Computed values

compound & space group & case & theory & remark & result & measured \\
\hline
ScGaO$_2$(OH)$_2$ & Pm & - & r2SCAN & - & volume 9 Å³ per atom & - \\
LiPdF$_2$ & R$\bar{3}$m & - & r2SCAN & - & phonon-limited resistivity at 300 K along the best direction in r2SCAN 6.14 μΩ cm; ratio of the highest to the lowest resistivity by direction in r2SCAN 78.14; phonon-limited resistivity at 77 K by Ziman's formula in r2SCAN 1.38 μΩ cm; rise of the phonon-limited resistivity with temperature at 300 K in r2SCAN 0.389 % per K; Drude lifetime of the electrons at 300 K in r2SCAN 38.8 fs; plasma energy in r2SCAN 3.71 eV & - \\
HfTa$_2$Nb$_2$C$_5$ & Cm & V$_\text{Nb}^{0}$ (site 2 of 2), 30-atom cell, μ$_i$ = μ$_i$(pure element) & PBE & - & formation energy 4.7 eV & - \\
Pb$_3$HgBr$_6$ & C2/m & - & r2SCAN+rVV10 & - & density 6.90 g/cm³; energy above competing phases 41 meV/atom; cohesive energy 2.80 eV/atom & - \\
Ba$_3$Hf$_2$Ta$_2$O$_{12}$ & P$\bar{4}$m2 & - & PET-OMAD & - & rise of pressure for each kelvin at fixed volume and 300 K by a learned potential 2.68 MPa/K & - \\
half-Heusler ScAuSn & F$\bar{4}$3m & - & PBE & - & density 8.67 g/cm³; cohesive energy 4.22 eV/atom & - \\
Zn–O pair in Al$_9$Ga$_{27}$N$_{36}$ & - & - & VASP (PBE+U) & - & level above the valence edge 0.07915 eV; barrier to hole capture 0.0318 eV; log10 of the hole capture coefficient -6.94 cm³/s; DLTS peak temperature 43.9 K & - \\
Tc2RhSi2 & I4/mmm & - & isotropic Eliashberg theory in r2SCAN & - & superconducting temperature by isotropic Eliashberg theory in r2SCAN 7.6 K & - \\
B1 KCl & - & - & r2SCAN+rVV10 & - & net magnetic moment 0.0 μB per atom & - \\
PtAu & R-3m & (10-10) surface, 6.5 Å film & PBEsol & - & calculated band gap 0.0 eV & bulk Au0.5Pt0.5 (alloy): band gap 0 eV (metallic, no gap) \\
CoAl & P2$_1$3 & constrained to the PtAl lattice & PBEsol & - & mean distance to the nearest neighbour 2.488 Å; mean distance from the Co site to its 7 nearest neighbours 2.612 Å & - \\
W3Re2 & R-3m & - & optB86b-vdW & - & formation energy 0.1 eV per atom & - \\
SBr$_3$Cl & Pc & - & r2SCAN+rVV10 & - & formation energy -0.1 eV per atom & - \\
perovskite LuGaO$_3$ & Pnma & - & LDA & - & net magnetic moment 0.0 μB per atom & - \\
Cs$_2$PbB$_2$O$_5$ & C2 & - & r2SCAN & without LO-TO splitting & highest zone-center phonon frequency 1333 cm⁻¹ & - \\
MgRu$_4$Si$_3$ & P4/mmm & - & r2SCAN & - & density 8.38 g/cm³; energy above competing phases -2 meV/atom; cohesive energy 5.69 eV/atom; states at Fermi level 0.41 per eV per atom & - \\
GaAlO$_3$ & R3m & (0001) in-plane biaxial strain of +1% & PET-OMat-S+D3(BJ) (machine-learned potential) & - & energy relative to the unstrained cell 1.832 meV/atom; mean in-plane stress, positive in tension 2.607 GPa & - \\
GdSn2 & Cmcm & - & r2SCAN & - & calculated band gap 0.0 eV & - \\
cubic Rb$_2$S & - & (001) in-plane biaxial strain of +1.6%, no out-of-plane cell relaxation & PBEsol & - & energy relative to the unstrained cell 0.908 meV/atom; mean in-plane stress, positive in tension 0.650 GPa & - \\
half-Heusler LuPtSb & F$\bar{4}$3m & - & r2SCAN+rVV10 & - & density 12.08 g/cm³; energy above competing phases -207 meV/atom; cohesive energy 5.80 eV/atom & - \\
NaCaBi & Pnma & - & HSE06 & - & calculated least direct gap 0.81 eV & - \\
CdI2-type MgCl$_2$ & - & two-dimensional crystal, thickness 1 layer & HSE06@PBE & - & surface ionization energy 9.2 eV & - \\
Rb$_2$PtAs$_2$ & Cmcm & - & r2SCAN+rVV10 & - & volume 29 Å³ per atom & - \\
BiSbTe$_3$ & P2/m & two-dimensional crystal, thickness 1 layer & r2SCAN+rVV10+SOC & doubtful: it includes the strain energy of another functional's geometry & cleavage energy 0.3 J/m² & - \\